First-principles data

CaCN2 (space group R-3m) | SCAN | cell volume V (hexagonal axes) 172.3 Å³ | number of atoms in the cell 12
TiZn8Mg18O27 (space group R-3m) | r²SCANh | cell volume V (hexagonal axes, 162 atoms) 1524 Å³
VMoP2 (space group P-3m1) | MS1 | cell volume V 54.90 Å³ | number of atoms in the cell 4 | volume per atom 13.73 Å³
ferberite (WFeO4) | PBEsol | cell volume V 129.7 Å³ | number of formula units Z 2